DFT results

When ordered Ta₀.₅Nb₀.₅Au (Cmm2, no. 35) is calculated with DFT (r2SCAN), the number of 5d electrons per tantalum atom in filled states is 4.0, the occupied Ta 5d band center relative to the Fermi level is -2.18 eV, the number of 4d electrons per niobium atom in filled states is 4.3, the occupied Nb 4d band center relative to the Fermi level is -2.11 eV, the number of 5d electrons per gold atom in filled states is 9.6 and the occupied Au 5d band center relative to the Fermi level is -4.99 eV. We ran DFT (r2SCAN) on Cu₂Pt₃Mg₂ (Cmmm, no. 65) and found that its number of 5d electrons per platinum atom in filled states is 9.3, its occupied Pt 5d band center relative to the Fermi level is -3.15 eV, its number of 3d electrons per copper atom in filled states is 9.8 and its occupied Cu 3d band center relative to the Fermi level is -2.53 eV. We ran DFT (r2SCAN) on ordered Mg₀.₇₅Cd₀.₂₅O (Pmn2₁, no. 31) and found that its number of 4d electrons per cadmium atom in filled states is 10, its barycentre of the filled part of the Cd 4d band referenced to the valence band edge E_v is -6.00 eV, its number of 2p electrons per oxygen atom in filled states is 5.5 and its barycentre of the filled part of the O 2p band referenced to the valence band edge E_v is -1.38 eV. When double perovskite CoCa₂TeO₆ is calculated with r2SCAN+U, the number of 3d electrons per cobalt atom in filled states is 7.2, the barycentre of the filled part of the Co 3d band referenced to the valence band edge E_v is -2.62 eV, the number of 5s electrons per tellurium atom in filled states is 0.7, the barycentre of the filled part of the Te 5s band referenced to the valence band edge E_v is -9.82 eV, the number of 5p electrons per tellurium atom in filled states is 1.2 and the barycentre of the filled part of the Te 5p band referenced to the valence band edge E_v is -5.92 eV.